Calculated properties

Tl2PuSnTe4 [P2/m, monoclinic]
functional: r2SCAN+rVV10
calculated electronic band gap E_g with SOC included: 0.00 eV

Ag0.5Cu1.5CdSiS4 [Pmn21, orthorhombic], configurationally random alloy
functional: HSE06 hybrid DFT
calculated electronic band gap E_g with SOC included: 2.25 eV
calculated E_g bowing factor: 0.22 eV

BaIrB [Cmce, orthorhombic]
functional: r2SCAN meta-GGA
calculated electronic band gap E_g with SOC included: 0.00 eV

Hf2FeAl3 [P63/mmc]
functional: r2SCAN meta-GGA
calculated electronic band gap E_g with SOC included: 0.00 eV